Calculated properties

1. triclinic C10H11ClN3O4P (space group P-1, No. 2): r2SCAN+SOC valence spin splitting 0.00 meV, valence spin splitting coefficient α 0.00 eV Å, conduction spin splitting 0.00 meV, conduction spin splitting coefficient α 0.00 eV Å
2. Ca6Si2O (space group Fm-3m): SevenNet-l3i5 (machine-learned potential) lowest optical phonon at the zone centre (negative if imaginary) -98.47 cm⁻¹
3. Pd2Se (space group C2/c): r2SCAN permittivity at 633 nm (ε1) -9.1, permittivity at 633 nm (ε2) 18
4. 84HfO2-10.5La2O3-5.5SiO2 glass (mol%): r2SCAN+rVV10 (remark: a learned potential made the glass) mean Born charge (Hf) 4.92 e, mean Born charge (La) 4.29 e, mean Born charge (O) -2.47 e, mean Born charge (Si) 3.48 e
5. TaNbP2 (space group Imm2): r2SCAN field gradient Vzz (Ta) -3.02 ×10²¹ V/m², field gradient's asymmetry (Ta) 0.23, quadrupole coupling size (Ta) 231 MHz, highest NQR line (Ta) 49.3 MHz, field gradient Vzz (Nb) -1.92 ×10²¹ V/m², field gradient's asymmetry (Nb) 0.28
6. monoclinic Pt2SSe2Te (space group P21, No. 4), 2D slab, 1-layer: HSE06+BSE binding energy of the lowest direct exciton 0.779 eV, energy of the lowest bright exciton 1.844 eV
7. ZrWMoO8 (space group R3): r2SCAN distance to the next valence band 0.01 eV
8. orthorhombic BaCaTaN3 (space group Cmcm, No. 63), n-type conduction: r2SCAN+SOC Seebeck coefficient at 300 K (doping 1e+18 per cm³) -482 μV/K, Seebeck coefficient at 300 K (doping 1e+19 per cm³) -289 μV/K, Seebeck coefficient at 300 K (doping 1e+20 per cm³) -123 μV/K, Seebeck coefficient at 300 K (doping 1e+21 per cm³) -33 μV/K
9. tetragonal LaRu2Sn2B (space group P4/mmm, No. 123): r2SCAN interband ε2 (3 eV) 15, interband ε2 (5 eV) 11
10. hexagonal CsZnP (space group P-6m2, No. 187): PBEsol volume 27.3 Å³/atom
11. HfN/SiGe (001) metal-semiconductor junction: r2SCAN interface energy 1.18 J/m²
12. orthorhombic Mg2GaPN4 (space group Pmn21, No. 31), Mg-site Li (Li_Mg), optimal growth conditions for forming the defect: r2SCAN with HSE06 band edges (remark: further charges may be stable) formation energy with Fermi level in mid gap 0.73 eV
13. tetragonal Sr2Ir4InGe3 (space group P-4m2, No. 115): r2SCAN plasma frequency 3.63 eV, rms Fermi velocity 4.92 ×10⁵ m/s, resistivity times mean free path 19.1 ×10⁻¹⁶ Ω m², lowest plasma frequency 2.72 eV, highest plasma frequency 4.01 eV, resistivity times mean free path along best axis 15.5 ×10⁻¹⁶ Ω m²
14. monoclinic WO3 (space group P21/c, No. 14), C at an interstitial site (C_i): HSE06 transition level above valence band (+4/+3) 2.44 eV, transition level below conduction band (+4/+3) 0.64 eV
15. Ti2AlC MAX phase (space group P63/mmc): r2SCAN plasma energy 4.0 eV, root mean square Fermi speed 0.52 ×10⁶ m/s, states of both spins at Fermi level 0.30 per eV per atom, electron phonon coupling lambda 0.16, transport electron phonon coupling 0.18, phonon energy below which half of the transport coupling lies 34 meV
16. TlHgO (space group C2/m): r2SCAN+rVV10 (remark: without LO-TO splitting) highest zone-center phonon 540 cm-1
17. orthorhombic Sc2Ru2Al (space group Immm, No. 71), (001) biaxial strain, ε = +0.8%: r2SCAN theoretical band gap 0.00 eV
18. LaPd3 (100)/SrZn2P2 (0001) interface: r2SCAN+rVV10 (remark: this method failed a lab check: work of separation) work of separation 2.12 J/m²
19. B3 BeTe, temperature: 300, mass of: Be, mass: 40.0: Boltzmann equation in r2SCAN, with Be's mass set to 40 mean lattice thermal conductivity at 300 K by the Boltzmann equation in r2SCAN, with one element's mass changed 47.64 W/(m K), lattice thermal conductivity in its best direction at 300 K by the Boltzmann equation in r2SCAN, with one element's mass changed 47.64 W/(m K), lattice thermal conductivity in its worst direction at 300 K by the Boltzmann equation in r2SCAN, with one element's mass changed 47.64 W/(m K), ratio of the best direction's lattice thermal conductivity to the worst's at 300 K by the Boltzmann equation in r2SCAN, with one element's mass changed 1.00, mean lattice thermal conductivity with one isotope of each element at 300 K by the Boltzmann equation in r2SCAN, with one element's mass changed 52.12 W/(m K), mean width of the phonons, as a share of their frequency, at 300 K by the Boltzmann equation in r2SCAN, with one element's mass changed 0.39 %
20. monoclinic BeSiAsP (space group Cc, No. 9): diffusion Monte Carlo on cohesion (with LDA's fixed nodes) cohesive energy by diffusion Monte Carlo 3.94 eV per atom
21. monoclinic CdSbO2F (space group P21/m, No. 11), +1% biaxial (100) strain at constant perpendicular cell length: r2SCAN+D3(BJ) energy relative to the unstrained cell 1.867 meV/atom, mean in-plane stress, positive in tension 1.911 GPa
22. tetragonal ScNiIrSi2 (space group I-4m2, No. 119), recoil-free γ-ray resonance absorption by iridium-193: r2SCAN isomer shift against Ir metal (Ir) 0.41 mm/s
23. rhombohedral NiSe4 (space group R-3, No. 148): r2SCAN+rVV10 density 5.98 g/cm³, energy above competing phases 132 meV/atom, cohesive energy 3.22 eV/atom, states at Fermi level 0.71 per eV per atom
24. monoclinic CaCo3As2 (space group C2/m, No. 12): r2SCAN field gradient Vzz (Ca) -1.31 ×10²¹ V/m², field gradient's asymmetry (Ca) 0.08, quadrupole coupling size (Ca) 1.29 MHz, highest NQR line (Ca) 0.277 MHz